{"formula": "ZnFe₂F₆", "sg": "P4₂/mnm", "xc": "r²SCAN+U", "specific isochoric heat capacity c_v at T = 298 K [J/(g K)]": 0.666}
{"formula": "KAg₂Zn₂Cl₇", "sg": "R32", "xc": "r²SCAN+rVV10 shifted to the HSE06 gap", "long-wavelength index of refraction": 1.58, "electronic part of the relative permittivity (ε_el)": 2.50, "real part of the complex refractive index at 589 nm": 1.60, "optical birefringence (λ → ∞)": 0.060, "birefringence Δn at 589 nm": 0.066, "Abbe number (ν_d)": 37}
{"formula": "half-Heusler VRuSb", "case": "Ge incorporated on the Sb sublattice (Ge_Sb), defect formation energy minimized over growth conditions", "xc": "r²SCAN with HSE06 band edges", "formation energy for E_F in the middle of the band gap [eV]": 0.70}
{"formula": "RbMnTiCl₆", "sg": "C2/c", "xc": "r²SCAN + spin-orbit coupling", "local orbital moment on Ti with [1 0 0.20] as the spin quantisation axis [Bohr magnetons]": -0.010, "local orbital moment on Ti with [−0.96 0 1] as the spin quantisation axis [Bohr magnetons]": -0.016}
{"formula": "Ba₂ScPaS₆", "sg": "P2₁/c", "xc": "r²SCAN+rVV10", "V_zz at the Ba nucleus [×10²¹ V/m²]": -4.08, "η of the EFG at Ba": 0.84, "magnitude of C_Q(Ba) [MHz]": 23.3, "highest zero-field quadrupole resonance frequency of the Ba nuclei [MHz]": 13.0, "V_zz at the Sc nucleus [×10²¹ V/m²]": 0.36, "η of the EFG at Sc": 0.16}
{"formula": "WSe2 on SnSe", "xc": "r²SCAN+rVV10", "adhesion energy [meV/Å^2]": 20.0, "interlayer distance d [Å]": 3.40, "interfacial dipole [eV]": -0.0432}
{"formula": "C₁₁H₁₆ClN₃O₆S₂", "sg": "P1̄", "xc": "r²SCAN+rVV10", "distance between the nearest carbon and chlorine atoms [Å]": 1.73}
{"formula": "LiTlIrF6", "sg": "C2/c", "xc": "r²SCAN shifted to the HSE06 gap", "long-wavelength index of refraction": 1.67, "electronic part of the relative permittivity (ε_el)": 2.80, "real part of the complex refractive index at 589 nm": 1.90, "optical birefringence (λ → ∞)": 0.076, "birefringence Δn at 589 nm": 0.331, "direct-transition absorption onset at α = 1 × 10⁴ cm⁻¹ [eV]": 2.07}
{"formula": "LaYRh₂Ga₂", "sg": "P3̄m1", "xc": "DFT-r2SCAN", "Fermi-level density of states [per eV per atom]": 0.57}
{"formula": "Cu2ZnGeTe4", "sg": "I-42m", "xc": "r²SCAN+rVV10", "product of resistivity and electron mean free path along the least favourable axis [×10⁻¹⁶ Ω m²]": 594}
{"formula": "Ba₂Zr₆BCl₁₇", "sg": "I4/m", "case": "calculated at 600 K", "xc": "r²SCAN+rVV10", "frequency at which the normalised accumulated lattice thermal conductivity for 100 nm crystallites reaches 50% [1/cm]": 30, "frequency at which the normalised accumulated lattice thermal conductivity for 100 nm crystallites reaches 90% [1/cm]": 211}
{"formula": "SrPbMnCl6", "sg": "P-31c", "xc": "r²SCAN+U+rVV10", "m_h* (ab plane) [m0]": 2.3, "m_h* (∥ c) [m0]": 15}